Au6Sr2Ge [Fm-3m], constrained to the Sr2Au6Sn lattice | r2SCAN | average nearest-neighbor distance: 2.815 angstrom | average of the 6 shortest interatomic distances from the Ge site: 2.656 angstrom
BiCaKBr6 [P-31c] | r²SCAN shifted to the HSE06 gap + spin-orbit coupling | refractive index n (λ → ∞): 1.95 | ion-clamped dielectric constant: 3.82 | index of refraction n for 589 nm light: 2.06 | long-wavelength Δn: 0.024 | double refraction for 589 nm light: 0.031 | V-number: 10